DFT results

When trigonal Zr$_2$PS$_2$ [P$\bar{3}$m1] is calculated with rev-vdW-DF2, the net magnetic moment is 0.00 μB per formula unit.
When orthorhombic EuMgPt [Pnma] is calculated with r2SCAN meta-GGA, the net magnetic moment is 7.1 μB per formula unit.
We ran MS-B86bl on tetragonal Mn$_2$CoGa [P4/mmm] and found that its net magnetic moment is 8.12 μB per formula unit.
We ran r2SCAN meta-GGA on SrPt3B2 [P6/mmm] and found that its net magnetic moment is 0.00 μB per formula unit.
When cubic Cs$_2$VPbCl$_6$ [Fm$\bar{3}$m] is calculated with LAK (remark: other calculations of this phase find no net moment), the net magnetic moment is 3.0 μB per formula unit.
We ran r2SCAN meta-GGA on Hg12Zn5RhO18 [Cm] and found that its net magnetic moment is 0.00 μB per formula unit.
When Y4GeSe3 [I4/mmm] is calculated with GGA-PBEsol, the net magnetic moment is 0.00 μB per formula unit.
When hexagonal Ti$_6$PdBi$_2$ [P$\bar{6}$2m] is calculated with r2SCAN meta-GGA, the net magnetic moment is 0.00 μB per formula unit.
When NbMnPd6 [P4/mmm] is calculated with PBEsol+SOC, the net magnetic moment is 4.53 μB per formula unit.
When cubic Ag$_{26}$ZnF$_{27}$ [Fm$\bar{3}$m] is calculated with r2SCAN meta-GGA, the net magnetic moment is 0.00 μB per formula unit.
When RbZn3Sb3 [Fmmm] is calculated with r2SCAN meta-GGA, the net magnetic moment is 0.00 μB per formula unit.
When K2VO3 [Cmcm] is calculated with PBE+U, the net magnetic moment is 1.00 μB per formula unit.
When orthorhombic TbRe$_4$Ge$_2$ [Cmmm] is calculated with r2SCAN meta-GGA (remark: 4f moments left out), the net magnetic moment is 0.00 μB per formula unit.
When CoPdCu2 [P-6m2] is calculated with r2SCAN meta-GGA, the net magnetic moment is 1.9 μB per formula unit.
We ran r2SCAN+U on tetragonal MnSn$_2$O$_6$ [P4$_2$/mnm] and found that its net magnetic moment is 3.00 μB per formula unit.
We ran r2SCAN+rVV10 on monoclinic Hf$_3$S$_5$ [C2/c] and found that its net magnetic moment is 0.00 μB per formula unit.
We ran HSE06+D3 on TlW2SbSe6 [Pc] and found that its net magnetic moment is 0.00 μB per formula unit.
We ran r2SCAN meta-GGA on orthorhombic MnCrS$_2$ [Pmma] and found that its net magnetic moment is 0.00 μB per formula unit.
When orthorhombic Pd$_4$Ag [Immm] is calculated with r2SCAN meta-GGA, the net magnetic moment is 1.17 μB per formula unit.
When orthorhombic CrCu$_3$ [Pmmn] is calculated with GGA-PBEsol (remark: not the ground state), the net magnetic moment is 3.40 μB per formula unit.
We ran r2SCAN+rVV10 on monoclinic MnCrTe$_2$ [P2/c] and found that its net magnetic moment is 0.00 μB per formula unit.
When monoclinic Pb$_{16}$Zn$_4$Ti$_4$Nb$_7$SbO$_{48}$ [Cm] is calculated with r2SCAN meta-GGA, the net magnetic moment is 0.00 μB per formula unit.
We ran GGA-PBE on cubic LiCu$_3$HfS$_4$ [P$\bar{4}$3m] and found that its net magnetic moment is 0.00 μB per formula unit.
When LiIr$_2$O$_4$ spinel is calculated with r2SCAN meta-GGA, the net magnetic moment is 1.00 μB per formula unit.
When PuNTe [P4/nmm] is calculated with GGA-PBEsol (remark: another spin order may be lower), the net magnetic moment is 3.46 μB per formula unit.
When rhombohedral Mg$_3$Cd$_3$(BO$_3$)$_4$ [R3] is calculated with r2SCANh, the net magnetic moment is 0.00 μB per formula unit.
We ran r2SCAN meta-GGA on triclinic AgMn(SeO$_4$)$_2$ [P$\bar{1}$] and found that its net magnetic moment is 0.00 μB per formula unit.
When monoclinic CuGaTeSe [Cc] is calculated with r2SCANh, the net magnetic moment is 0.00 μB per formula unit.
We ran GGA-PBE on cubic KRbCrF$_6$ [F$\bar{4}$3m] (remark: another spin order may be lower) and found that its net magnetic moment is 2.00 μB per formula unit.
When rhombohedral Ca$_2$FeTaO$_6$ [R3] is calculated with r2SCAN+U+rVV10, the net magnetic moment is 0.00 μB per formula unit.
We ran r2SCAN+rVV10 on triclinic Na$_{24}$Er$_7$BiBr$_{48}$ [P$\bar{1}$] (remark: 4f moments left out) and found that its net magnetic moment is 0.00 μB per formula unit.
When trigonal K$_3$Ca(BO$_3$)$_2$ [P$\bar{3}$m1] is calculated with r2SCAN meta-GGA (remark: the magnetic order is undecided), the net magnetic moment is 1.00 μB per formula unit.